When B4C3Cu4Y3 in I4/mmm, no. 139 is calculated with r2SCAN, the V_zz(Cu) is 0.56 ×10²¹ V/m², the EFG asymmetry parameter η at the Cu site is 0.93, the magnitude of e²qQ/h at the Cu site is 2.95 MHz and the highest NQR transition frequency for Cu is 1.68 MHz.

When wurtsalt ZnZrN2 in P3m1 is calculated with r2SCAN, the static dielectric constant is 36.6.

We ran PBEsol on Ca3Ga3Rh2 in Pnma, no. 62 and found that its SC gap is 0.034 meV, its London magnetic penetration depth is 120 nm, its coherence length is 1000 nm, its electronic specific heat coefficient γ including electron-phonon enhancement is 14 mJ/(K² mol of formula units), its density of states at the Fermi level for both spins is 0.53 per eV per atom and its free-carrier plasma frequency is 1.9 eV.

We ran PBEsol on BaCo6As2 in P4/mmm (+2.4% biaxial strain in the (001) plane) and found that its atomic volume is 15.0 Å³/atom.

We ran HSE06 on a Zr–Zr defect pair (Zr_Al–Zr_Al) in wurtzite AlN and found that its net magnetic moment of the defect with charge +2 is 0 Bohr magnetons, its net magnetic moment of the defect with charge +1 is 1 Bohr magnetons, its net magnetic moment of the defect with charge -1 is 1 Bohr magnetons and its net magnetic moment of the defect with charge -2 is 0 Bohr magnetons.

When CaNi2Si2 in I4/mmm, no. 139 is calculated with r2SCAN (remark: without LO-TO splitting), the highest optical phonon frequency at Γ is 358 cm⁻¹.

We ran r2SCAN on CuLaO8W2 in P-1, no. 2 and found that its La rms displacement from equilibrium along a, ⟨u_a²⟩^(1/2), at 298 K is 0.076 Å, its rms vibrational amplitude of La in the b direction at 298 K is 0.079 Å, its u_rms of La along c at 298 K is 0.081 Å, its Cu rms displacement from equilibrium along a, ⟨u_a²⟩^(1/2), at 298 K is 0.079 Å, its rms vibrational amplitude of Cu in the b direction at 298 K is 0.137 Å and its u_rms of Cu along c at 298 K is 0.122 Å.

We ran rSCAN on In5P3S3 in Pmm2 and found that its theoretical band gap is 1.11 eV.